DFT results

crystal, symmetry, method, result
rhombohedral AcURu2, R-3m, r2SCAN meta-GGA, net magnetisation 0.67 μB per formula unit
tetragonal Li3VO4 (trilithium vanadate), I-42m, r2SCAN+rVV10, total magnetic moment 0.00 μB/formula unit